Computed values

Substitutional P on the S site in alpha′-Ga2S3 [Cc, monoclinic] was studied in the study of a defect (r2SCAN, against HSE06's band edges), where its defect formation energy at mid-gap under the most favorable growth conditions equals 1.26 eV. Interstitial Ag in Y3BiS6 [P2_1/m, monoclinic] was studied in the study of a defect (r2SCAN, against HSE06's band edges), where its defect formation energy at mid-gap under the most favorable growth conditions equals 0.38 eV and its E_f(Ag_i) at E_F = E_VBM + E_g/2 with μ_Ag at its elemental value equals 0.38 eV. Within the study of a defect (r2SCAN, against HSE06's band edges, with one trapped carrier's self-interaction removed), interstitial Na in BaTi4O9 [Pmmn, orthorhombic] is found to have a defect formation energy at mid-gap under the most favorable growth conditions of -0.63 eV and a formation energy of the interstitial with the Fermi level at midgap, referenced to the pure element of -2.01 eV. Substitutional Sb on the Te site in Li2Te [Pnma, orthorhombic] was studied in the study of a defect (r2SCAN+rVV10, against HSE06's band edges), where its defect formation energy at mid-gap under the most favorable growth conditions equals 0.21 eV. Substitutional Sc on the Si site in SiSeS [P2_1/c, monoclinic] was studied in the study of a defect (r2SCAN+rVV10, against HSE06's band edges), where its defect formation energy at mid-gap under the most favorable growth conditions equals 1.28 eV. Substitutional Bi on the S site in 1T-ZrS2 was studied in the study of a defect (r2SCAN+rVV10, against HSE06's band edges), where its defect formation energy at mid-gap under the most favorable growth conditions equals 1.84 eV. Fe on Zn's site in Zn3BeSe4 [P-43m] was studied in the study of a defect (r2SCAN, against HSE06's band edges), where its defect formation energy at mid-gap under the most favorable growth conditions equals 0.32 eV. Within the study of a defect (r2SCAN, against HSE06's band edges), interstitial H in ScAl3C3 [Pnma, orthorhombic] is found to have a defect formation energy at mid-gap under the most favorable growth conditions of 0.90 eV.